SiSeS (No. 14); r2SCAN+rVV10; unit cell volume (Z = 4) 299.9 Å³; volume per atom 24.99 Å³
Y2InCu3 (P4mm); r²SCAN; unit cell volume 115.6 Å³; number of atoms in the cell 6
Pb2Sc9N6S2 (No. 164); r²SCAN; unit cell volume 283.5 Å³; number of atoms in the cell 19
Sc3AlO (No. 65); MACE-MPA-0 (machine-learned potential); unit cell volume (20 atoms) 342.6 Å³
Ti3Si (No. 194); r²SCAN; unit cell volume 123.6 Å³; number of atoms in the cell 8; volume per atom 15.45 Å³
Mn2FeSn (No. 123); GGA-PBEsol; unit cell volume (Z = 1) 52.99 Å³; volume per atom 13.25 Å³
KSi2P3 (C2/c); AM05; unit cell volume (Z = 16) 2160 Å³
AgIn3As2Se2 (No. 115); r²SCAN; unit cell volume 226.5 Å³; number of atoms in the cell 8; volume per atom 28.31 Å³
InGeGaTe3 (No. 42); BEEF-vdW; unit cell volume (24 atoms) 725.9 Å³
Li3Mg2CuTl (No. 160); r²SCAN; unit cell volume (hexagonal axes) 372.1 Å³; number of formula units Z 3
Li3ClI2 (No. 44); PET-OMAD-S (machine-learned potential); unit cell volume (Z = 2) 328.0 Å³
Ca2BN2Br (No. 166); GGA-PBEsol; unit cell volume (hexagonal axes, Z = 3) 325.4 Å³
Ca4Bi3 (No. 220); r2SCAN+rVV10; unit cell volume 882.8 Å³; number of formula units Z 4
SrPbSn (Cmcm); r2SCAN+rVV10; unit cell volume (12 atoms) 377.3 Å³
KGa3 (No. 225); GGA-PBEsol; unit cell volume 342.6 Å³; number of formula units Z 4; volume per atom 21.41 Å³
NbCr2Mn3Ru6 (No. 12); GGA-PBEsol; unit cell volume 319.6 Å³; number of atoms in the cell 24